Computed values

- orthorhombic WNi5Pt6 (Immm, No. 71): r2SCAN meta-GGA resistivity times mean free path along worst axis 22.4 ×10⁻¹⁶ Ω m², spin polarisation of current 11 %